At the HSE06 level, BaPtOsO6 (P312) shows a computed band gap of 0.83 eV.
According to r2SCAN+rVV10 with HSE06 band edges, P4/nmm SnO(001)/Fm-3m BaO(100), fit 2 has a valence offset (film less substrate) of 0.300 eV and a conduction offset (film less substrate) of -2.68 eV.
According to r2SCAN, Zr3TaCo8 (R3m) has a nearest neighbours (Co–Co) of 2.42 Å, a nearest neighbours (Ta–Co) of 2.79 Å and a nearest neighbours (Zr–Co) of 2.80 Å.
At the HSE06 level, Ba6Bi2Te3O18 (Immm, no. 71) shows a computed band gap with spin-orbit coupling of 2.83 eV.
At the r2SCAN with hybrid band edges level, amorphous Hf2La2O7 on GaN (remark: a learned potential made the glass) shows a hole barrier of 0.696 eV.
At the r2SCAN level, Hf7AuC5 (Cmcm, no. 63) shows a mean Bader basin volume (Hf) of 12.6 Å³, a mean Bader basin volume (Au) of 27.3 Å³ and a mean Bader basin volume (C) of 14.4 Å³.
At the r2SCAN+rVV10 level, C7H8N2OS (P21/c, no. 14) shows a quadrupole coupling size (S) of 28.9 MHz and a highest NQR line (S) of 16.4 MHz.
According to r2SCAN+rVV10 with HSE06 band edges, R-3 TiNb3O6(10-11)/F-43m GaP(110) has a valence offset (film less substrate) of -0.14 eV and a conduction offset (film less substrate) of -1.00 eV.